DFT results

vdW-DF run on RhSb (P6_3/mmc) finished: conventional cell volume (4 atoms) = 83.69 Å³
optB88-vdW run on CaF2-type PtGa2 finished: conventional cell volume (12 atoms) = 217.6 Å³, volume per atom = 18.13 Å³
DFT (LDA) run on CaIrB (P-6m2) finished: conventional cell volume = 48.23 Å³, number of atoms in the cell = 3
r²SCAN+rVV10 run on C10H13BrN2O4 (P2_1) finished: conventional cell volume = 598.2 Å³, number of atoms in the cell = 60
SevenNet-l3i5+D3(BJ) (machine-learned potential) run on Mg7ZnS6SeTe (Cm) finished: conventional cell volume = 750.8 Å³, number of formula units Z = 2
DFT (r2SCAN) run on Sr2LaCu2GaO7 (Ima2) finished: conventional cell volume (Z = 4) = 700.4 Å³, volume per atom = 13.47 Å³
DFT (PBEsol) run on Ag3AsS4 (Pmn2_1) finished: conventional cell volume (16 atoms) = 347.8 Å³
DFT (LDA) run on LiPt (P-6m2) finished: conventional cell volume (2 atoms) = 26.15 Å³
DFT (PBE) run on L12-ordered PtFe3 finished: conventional cell volume = 52.49 Å³, number of formula units Z = 1
PET-MAD-S 1.6 (machine-learned potential) run on InGaAlP3 (Cm) finished: conventional cell volume (Z = 2) = 264.2 Å³
rev-vdW-DF2 run on Pd2Al (Pnma) finished: conventional cell volume = 173.6 Å³, number of atoms in the cell = 12, volume per atom = 14.47 Å³
DFT (PBE) run on Cs3MnS4 (I-43m) finished: conventional cell volume = 590.7 Å³, number of formula units Z = 2
DFT (r2SCAN) run on Sc2NS (P6_3/mmc) finished: conventional cell volume (Z = 2) = 114.8 Å³
DFT (r2SCAN) run on K(PF6)Kr2 (Fm-3m) finished: conventional cell volume (Z = 4) = 752.0 Å³
r²SCAN+D3(BJ) run on Rb2NaTiOF5 (I4mm) finished: conventional cell volume (20 atoms) = 298.0 Å³, volume per atom = 14.90 Å³
AM05 run on delta-Pd2Al3 (P-3m1) finished: conventional cell volume (Z = 1) = 78.79 Å³, volume per atom = 15.76 Å³